DFT results

Within r²SCAN+rVV10, tetragonal Sr₄H₄I₃Br (P4mm) is found to have a magnetic moment of 0.00 μB per formula unit.
Within r²SCAN, rhombohedral NaCu₅S₆ (R-3m) is found to have a magnetic moment of 0.00 μB per formula unit.